First-principles data

* CsKH2Br4 (space group I422): r²SCAN+SOC unit cell volume 511.1 Å³, number of formula units Z 2, volume per atom 31.95 Å³
* Zn2STe (space group I-42d): r²SCAN unit cell volume (16 atoms) 378.9 Å³